Calculated properties

With r2SCAN+U+rVV10, we obtain for NiSO$_3$·6H$_2$O [No. 146] a stiffness coefficient c$_{11}$ of 71.6 GPa, a stiffness coefficient c$_{12}$ of 44.0 GPa, a stiffness coefficient c$_{13}$ of 32.3 GPa, a stiffness coefficient c$_{33}$ of 35.9 GPa, a stiffness coefficient c$_{44}$ of 10.9 GPa and a stiffness coefficient c$_{14}$ of -1.5 GPa.
With r2SCAN meta-GGA, we obtain for the cubic SrNbO$_3$(310) surface a surface formation energy of 1.33 J/m^2.
Calculations on CaCuP$_2$O$_7$ [No. 2] with r2SCAN meta-GGA yield a G of 42.5 GPa, a modulus of elasticity of 110 GPa, a Poisson ratio (ν) of 0.29, a mass per unit volume of 3.59 g/cc, a hydrostatic bulk modulus of 76.5 GPa and a universal anisotropy index (5G_V/G$_R$ + K$_V$/K$_R$ − 6) of 1.3.
Calculations on CaAs$_2$ [No. 63] with r2SCAN meta-GGA yield a Re ε$_r$ at 633 nm wavelength of -4.1 and an absorptive part ε$_2$ of the complex permittivity for 633 nm light of 7.9.
With r2SCAN meta-GGA, we obtain for EuPd3Al2 [P6/mmm] a L* (CIELAB colour) of 86, a CIELAB red-green coordinate a* of -2, a CIELAB b* of 13 and a colour coordinate C* (CIELAB) of 13.
Calculations on MnInCrS$_4$ [No. 74] (T/K = 300) with r2SCAN meta-GGA yield a phononic part of the thermal conductivity for heat flow along the crystallographic a axis of 9.8 W/(m K), a lattice thermal conductivity along [010] of 8.2 W/(m K) and a lattice thermal conductivity κ$_l$ in the c direction of 8.3 W/(m K).
With HSE06 hybrid DFT, we obtain for TaAuNi$_2$ [No. 139] (in the TaRhNi$_2$ lattice) a net magnetization of 0.10 μB/atom.
With r2SCAN with HSE06 band edges, we obtain for an oxygen-on-nitrogen substitution in Sr$_2$(CN$_2$)Cl$_2$ [No. 12] (remark: further charges may be stable) an unpaired electron count at charge +1 of 0.00, an unpaired electron count at charge 0 of 1 and an unpaired electron count at charge -1 of 0.00.
Calculations on Sc3AgGa2 [P-3m1] with r2SCAN meta-GGA yield a stiffness coefficient c$_{11}$ of 156 GPa, a stiffness coefficient c$_{12}$ of 62.0 GPa, a stiffness coefficient c$_{13}$ of 43.8 GPa, a stiffness coefficient c$_{33}$ of 172 GPa, a stiffness coefficient c$_{44}$ of 29.5 GPa and a stiffness coefficient c$_{14}$ of -23.2 GPa.
Calculations on MgMnCu$_4$Al$_2$ [No. 141] with r2SCAN meta-GGA yield a volume per atom of 13.4 A^3/atom.
With HSE06 + spin-orbit coupling, we obtain for hole-type charge carriers in strontium magnesium fluoride (SrMgF$_4$) [No. 63] (remark: The holes are so heavy that they may hop rather than move in bands, which the calculation assumes) a (PF/τ)_max (300 K) of 15 ×10¹⁰ W/(m K² s), a (PF/τ)_max (600 K) of 22 ×10¹⁰ W/(m K² s) and a (PF/τ)_max (900 K) of 24 ×10¹⁰ W/(m K² s).
Calculations on ilmenite TiSnO$_3$ with r2SCAN+rVV10 yield an electron effective mass of 1.90 m_0.